{"compound": "Cs2La2Ti3O10", "space_group": "Fmm2", "method": "DFT-r2SCAN", "volume of the unit cell (Z = 4) [Å³]": 992.8}
{"compound": "orthorhombic Au₂Br₃K", "space_group": "Cmcm", "method": "DFT-PBE", "unit cell volume [Å³]": 996.4, "number of atoms in the cell": 24, "volume per atom [Å³]": 41.52}
{"compound": "tetragonal Br₂Cl₄Cs₂Hf", "space_group": "I4/mmm", "method": "DFT-HSE06", "cell volume (Z = 2) [Å³]": 638.8}
{"compound": "cubic HfO₃Sr", "method": "DFT-PBE", "cell volume (Z = 1) [Å³]": 71.50, "volume per atom [Å³]": 14.30}
{"compound": "Ti3SiC2", "space_group": "P63/mmc", "method": "rev-vdW-DF2", "volume of the unit cell (Z = 2) [Å³]": 143.3}
{"compound": "Li7Ba2Zn", "space_group": "Imm2", "method": "DFT-PBEsol", "unit cell volume (Z = 2) [Å³]": 537.0}
{"compound": "monoclinic GeO₆RuTi", "space_group": "Pc", "method": "DFT-r2SCAN", "cell volume V [Å³]": 727.9, "number of atoms in the cell": 72}
{"compound": "trigonal C₂₈CuHf₃₂S₈", "space_group": "P3̄m1", "method": "DFT-r2SCAN", "unit cell volume [Å³]": 954.3, "number of formula units Z": 1, "volume per atom [Å³]": 13.83}
{"compound": "tetragonal ErLiO₂", "method": "DFT-r2SCAN", "cell volume V (Z = 4) [Å³]": 196.0}
{"compound": "orthorhombic LaLiO₆Ti₂", "space_group": "Pmma", "method": "DFT-r2SCAN", "cell volume (Z = 2) [Å³]": 225.6}
{"compound": "TlInZnSiTe4", "space_group": "I222", "method": "DFT-HSE06", "unit cell volume (Z = 2) [Å³]": 494.7}
{"compound": "trigonal Ba₃O₉Sc₂W", "space_group": "P3̄m1", "method": "PET-OMat-S+D3(BJ) (machine-learned potential)", "volume of the unit cell [Å³]": 213.6, "number of formula units Z": 1}
{"compound": "orthorhombic Br₂HNaZn", "space_group": "Pmmm", "method": "DFT-PBEsol", "unit cell volume [Å³]": 96.96, "number of formula units Z": 1}
{"compound": "orthorhombic CaCu₂GeS₂Te₂", "space_group": "Fmm2", "method": "SevenNet-l3i5 (machine-learned potential)", "volume of the conventional unit cell [Å³]": 799.5, "number of atoms in the cell": 32}
{"compound": "In2Ti2O7", "space_group": "Fd-3m", "method": "DFT-r2SCAN", "conventional cell volume (Z = 8) [Å³]": 983.0}
{"compound": "CuAu-ordered AlGaN₂", "space_group": "P4̄m2", "method": "DFT-PBE", "volume of the conventional unit cell [Å³]": 45.69, "number of formula units Z": 1}